DFT results

1. Fe2Mn3Ni2Pt [R3m]: DFT (PBEsol) (remark: doubtful) conventional cell volume (hexagonal axes) 269.3 Å³, number of formula units Z 3
2. InPd3 [Fm-3m]: r2SCAN meta-GGA unit cell volume 258.0 Å³, number of formula units Z 4